Calculated properties

Ga1 Ge3 Rh4 Y2 (P-4m2) was studied in DFT (r2SCAN), where its stiffness matrix element C11 equals 188 GPa, its stiffness matrix element C12 equals 127 GPa, its stiffness matrix element C13 equals 134 GPa, its stiffness matrix element C33 equals 195 GPa, its stiffness matrix element C44 equals 41.6 GPa and its stiffness matrix element C66 equals 48.6 GPa.
Within r2SCAN+rVV10, K4Pu3HfS8 (R-3m) is found to have a Pu-6d N(EF) per eV per Pu atom of 0.32, a Pu-5f N(EF) per eV per Pu atom of 2.09, a Hf-5d N(EF) per eV per Hf atom of 0.47 and a S-3p N(EF) per eV per S atom of 0.038.
Within r2SCAN+rVV10 with HSE06 band edges, rhombohedral LaAlO3(10-14) grown on cubic Si(110) is found to have a valence-band offset (film minus the substrate) of -4.40 eV and a conduction-band offset (film minus the substrate) of -0.275 eV. As measured, the interface of Si with LaAlO3 has a valence band offset of 3.2 eV (in size, film, XPS). As measured, the interface of Si with LaAlO3 (amorphous) has a conduction band offset of 1.8 eV (LaAlO3's edge is the higher, film).
Within DFT (r2SCAN), Rh2Co4AlGa5 (I4/mmm) is found to have a DOS within ~0.4 eV of EF of 0.358 states/eV per atom, a spin polarization near the Fermi level of 21.68 % and a maximum site-projected spin moment of 0.693 μ_B.
Hf6SnGeN2 (Amm2) (1 + 1 superlattice) was studied in vdW-DF-C09, where its DOS within ~0.4 eV of EF equals 0.425 states/eV per atom.
In1 Mn8 V3 (P3m1) was studied in DFT (r2SCAN), where its volume per atom equals 14.5 Å³/atom.
Within r2SCAN with HSE06 band edges, a Ga antisite on the La site in rhombohedral LaGaO3 (R-3c) (Δμ at the growth limit of lowest defect ΔHf) is found to have a formation energy for EF in the middle of the band gap of 2.61 eV.
Within DFT (r2SCAN), Pt2 Sc1 Ti1 (Pmma) is found to have a Sc-3d N(EF) per eV per Sc atom of 0.53, a Ti-3d N(EF) per eV per Ti atom of 1.00 and a Pt-5d N(EF) per eV per Pt atom of 0.18.